DFT (PBEsol) gives PtPb in P6$_{3}$/mmc, No. 194 a unit-cell volume (4 atoms) of 87.20 Å³ and a volume per atom of 21.80 Å³.
DFT (r2SCAN) gives MgLaAg$_{2}$ in P6$_{3}$/mmc, No. 194 a cell volume (Z = 2) of 192.3 Å³.
DFT (r2SCAN) gives Ga2VO4 in Imma a unit-cell volume (28 atoms) of 291.5 Å³.
DFT (r2SCAN) predicts that Y$_{3}$N in P6$_{3}$22, No. 182 has a volume of the conventional unit cell of 190.3 Å³ and a number of formula units Z of 2.
r2SCAN+rVV10 gives RbNaPuCl$_{6}$ in P-31c, No. 163 a unit-cell volume (18 atoms) of 583.7 Å³.
PET-MAD-S 1.6+D3(BJ) (machine-learned potential) predicts that Cs$_{2}$KRhF$_{6}$ in Fm-3m, No. 225 has a cell volume (Z = 4) of 731.7 Å³.
r2SCAN+rVV10 predicts that Cs$_{2}$HgCd$_{4}$SnSe$_{8}$ in C2/c, No. 15 has a volume of the unit cell of 4104 Å³ and a number of formula units Z of 8.
r2SCAN+D3(BJ)-ATM predicts that AlGaP2O8 in C2 has a unit-cell volume (24 atoms) of 329.4 Å³.
GAM predicts that CsRb$_{3}$H$_{4}$Po$_{4}$ in Imm2, No. 44 has a conventional cell volume of 915.0 Å³, a number of atoms in the cell of 24 and a volume per atom of 38.12 Å³.
DFT (r2SCAN) gives In$_{5}$GaP$_{2}$Bi$_{4}$ in C2, No. 5 a cell volume V of 781.6 Å³ and a number of formula units Z of 2.
DFT (PBEsol) gives HfTa$_{2}$W$_{4}$ in R-3m, No. 166 a conventional cell volume (hexagonal axes, Z = 18) of 2215 Å³.
DFT (r2SCAN) predicts that NbVB$_{2}$ in Pmc2$_{1}$, No. 26 has a cell volume of 82.33 Å³ and a number of atoms in the cell of 8.
DFT (r2SCAN) gives MgSiF$_{6}$ in I4/m, No. 87 a volume of the conventional unit cell (Z = 2) of 190.6 Å³.
rev-vdW-DF2 gives Sc$_{2}$Ge$_{2}$S$_{5}$ in P-3m1, No. 164 a conventional cell volume (9 atoms) of 185.8 Å³.
r2SCAN+D3(BJ)-ATM predicts that CaCu$_{2}$Al in P6$_{3}$/mmc, No. 194 has a unit cell volume of 150.7 Å³ and a number of formula units Z of 2.
DFT (PBEsol) gives hexagonal Gd$_{2}$O$_{3}$ a unit cell volume (5 atoms) of 69.39 Å³.
r2SCAN+rVV10 gives ZrNb2WO4(AsO4)4 in Pm a unit cell volume (Z = 1) of 439.9 Å³ and a volume per atom of 15.71 Å³.
DFT (r2SCAN) predicts that FeIr$_{5}$ in Cm, No. 8 has a unit cell volume (12 atoms) of 167.7 Å³ and a volume per atom of 13.97 Å³.
B1WC gives chalcopyrite AgAlS2 in I-42d a volume of the conventional unit cell of 330.1 Å³ and a number of atoms in the cell of 16.
PET-MAD-S 1.6 (machine-learned potential) gives Sn3GeO8 in Pmmm a cell volume of 137.1 Å³, a number of formula units Z of 1 and a volume per atom of 11.43 Å³.
DFT (r2SCAN) predicts that Na$_{2}$AgI$_{4}$ in P-1, No. 2 has a volume of the conventional unit cell of 244.1 Å³ and a number of atoms in the cell of 7.
DFT (PBE) predicts that CoPd$_{3}$Ni$_{2}$ in Fd-3m, No. 227 has a volume of the unit cell of 1274 Å³ and a number of atoms in the cell of 96.
r2SCAN+SOC predicts that Zr3N2 in Immm has a unit-cell volume of 146.6 Å³, a number of formula units Z of 2 and a volume per atom of 14.66 Å³.
r2SCAN+rVV10 predicts that SnTe$_{5}$ in C2/m, No. 12 has a unit cell volume of 397.1 Å³, a number of formula units Z of 2 and a volume per atom of 33.09 Å³.